Simulation summary

compound	space group	method	remark	result
InSb3Se6	R3m	HSE06+D3	-	calculated least direct gap 0.36 eV; density 6.28 g/cm³; energy above competing phases 17 meV/atom
Sn(SO4)2 (stannic sulfate)	Pa-3	hybrid DFT (HSE06)	-	calculated least direct gap 4.03 eV; density 3.96 g/cm³; energy above competing phases 10 meV/atom
Rb2SmTmS4	P2/m	hybrid DFT (HSE06)	4f levels left out	calculated least direct gap 3.15 eV
TlSe-type InGaSe2	-	hybrid DFT (HSE06)	-	calculated least direct gap 0.17 eV; calculated band gap with spin-orbit coupling 0.09 eV; calculated least direct gap with spin-orbit coupling 0.15 eV
HoBiI6	C2	hybrid DFT (HSE06)	4f levels left out	calculated least direct gap 3.68 eV
Cd2GaSbO6	R3	DFT (r2SCAN)	-	calculated least direct gap 1.73 eV; calculated band gap with spin-orbit coupling 1.73 eV
NaBaMnCl6	C2	r2SCAN+U+rVV10	-	calculated least direct gap 0.85 eV
CsAcTa2O7	P4/mmm	hybrid DFT (HSE06)	-	calculated least direct gap 4.16 eV; calculated band gap with spin-orbit coupling 3.86 eV; calculated least direct gap with spin-orbit coupling 3.99 eV
RbZn2(HPO4)(PO4)	P-1	DFT (r2SCAN)	-	calculated least direct gap 4.70 eV
KNaPt(CN)4·3H2O	Cc	hybrid DFT (HSE06)	-	calculated least direct gap 1.87 eV; calculated band gap with spin-orbit coupling 1.74 eV; calculated least direct gap with spin-orbit coupling 1.74 eV
Ba2GdInTe5	Cmc2_1	hybrid DFT (HSE06)	-	calculated least direct gap 1.40 eV
Sr3Bi2Se6	R-3m	hybrid DFT (HSE06)	-	calculated least direct gap 1.24 eV; calculated band gap with spin-orbit coupling 0.60 eV; calculated least direct gap with spin-orbit coupling 0.60 eV
Tc2GaAlGeSi	P4mm	HSEsol	-	calculated least direct gap 1.42 eV; calculated band gap with spin-orbit coupling 1.15 eV; density 8.09 g/cm³; energy above competing phases 18 meV/atom
ErAlO3 (erbium orthoaluminate)	Pnma	r2SCAN0	4f levels left out	calculated least direct gap 9.07 eV
Mg8Hg3PdS12	P1	hybrid DFT (HSE06)	-	calculated least direct gap 1.61 eV
KNaTeO3	P-3	hybrid DFT (HSE06)	-	calculated least direct gap 4.82 eV; calculated band gap with spin-orbit coupling 4.69 eV; density 3.74 g/cm³; energy above competing phases 31 meV/atom
SrAl2Br8	P2/c	hybrid DFT (HSE06)	-	calculated least direct gap 5.26 eV; calculated band gap with spin-orbit coupling 5.22 eV
Be4Ge5As6Te	F-43m	HSEsol	-	calculated least direct gap 0.87 eV; density 5.07 g/cm³; energy above competing phases 14 meV/atom
Ba3SrBi2S	Immm	r2SCAN+rVV10	-	calculated least direct gap 0.87 eV; calculated band gap with spin-orbit coupling 0.41 eV
C14H26N2O10	P1	hybrid DFT (HSE06)	-	calculated least direct gap 6.51 eV; calculated band gap with spin-orbit coupling 6.49 eV
Li2C2 (dilithium acetylide)	Immm	GW (G0W0 from r2SCAN)	-	calculated least direct gap 6.13 eV; quasiparticle weight at valence top 0.77; quasiparticle weight at conduction bottom 0.82
Ba2AmB6O12	R-3	DFT (r2SCAN)	-	calculated least direct gap 0.19 eV; calculated band gap with spin-orbit coupling 0.00 eV
KLiBeH4	Pnma	hybrid DFT (HSE06)	-	calculated least direct gap 5.60 eV
BeS	P63mc	GW (G0W0 from r2SCAN)	-	calculated least direct gap 6.07 eV; quasiparticle weight at valence top 0.80; quasiparticle weight at conduction bottom 0.83
Ca5La2O6	R-3m	r2SCAN0	-	calculated least direct gap 0.81 eV; density 4.52 g/cm³; energy above competing phases 84 meV/atom
Ti3VO8	C222	hybrid DFT (HSE06)	-	calculated least direct gap 2.84 eV
Cs2Se2S	Cmc2_1	hybrid DFT (HSE06)	-	calculated least direct gap 2.10 eV; calculated band gap with spin-orbit coupling 1.93 eV
YCu4Co3O12	Im-3	hybrid DFT (HSE06)	-	calculated least direct gap 2.20 eV
AgCd2AlSe4	I-42m	GW (G0W0 from r2SCAN)	-	calculated least direct gap 2.05 eV; quasiparticle weight at valence top 0.77; quasiparticle weight at conduction bottom 0.81; calculated band gap with spin-orbit coupling 2.00 eV; calculated least direct gap with spin-orbit coupling 2.00 eV
Fr2KCmF6	I4/m	hybrid DFT (HSE06)	-	calculated least direct gap 5.65 eV; calculated band gap with spin-orbit coupling 4.87 eV
CuZn2WO6	P21/c	hybrid DFT (HSE06)	-	calculated least direct gap 3.37 eV; calculated band gap with spin-orbit coupling 3.35 eV
SrNbAsO6	P312	DFT (r2SCAN)	-	calculated least direct gap 2.93 eV